First-principles data

- La₂Rh₃IrSb₄ in P4̄m2, No. 115: r2SCAN meta-GGA magnetisation 0.042 T, spin polarisation at Fermi level 9 %
- Nb₃Mn₃N in I4₁md, No. 109: r2SCAN meta-GGA magnetisation 0.33 T, spin polarisation at Fermi level 28 %
- SrLaTi₂O₆ in Pc, No. 7: r²SCAN+U magnetisation 0.095 T
- La5Sn3C in P63/mcm: r2SCAN meta-GGA magnetisation 0.039 T, spin polarisation at Fermi level -50 %
- Ti₂FeCu in Fm3̄m, No. 225: r2SCAN meta-GGA magnetisation 0.082 T, spin polarisation at Fermi level 7 %
- CoPd₅ in R32, No. 155: r2SCAN meta-GGA magnetisation 0.51 T, spin polarisation at Fermi level -75 %
- Rb2PdPu3O12 in R-3: r²SCAN+U magnetisation 0.22 T
- Ti₆Co₅Ga in Immm, No. 71: r2SCAN meta-GGA magnetisation 0.38 T, spin polarisation at Fermi level 73 %
- Sr₃Sb in Pnma, No. 62: r²SCAN+rVV10 magnetisation 0.068 T, spin polarisation at Fermi level 98 %
- Ce₄N₂Te₂S in C2/m, No. 12: r2SCAN meta-GGA magnetisation 0.20 T, spin polarisation at Fermi level 84 %
- LaCo4Ga8 in I4/mmm: r2SCAN meta-GGA magnetisation 0.32 T, spin polarisation at Fermi level -37 %
- CoNi₅Ir₂ in Pbam, No. 55: r2SCAN meta-GGA magnetisation 0.98 T, spin polarisation at Fermi level -44 %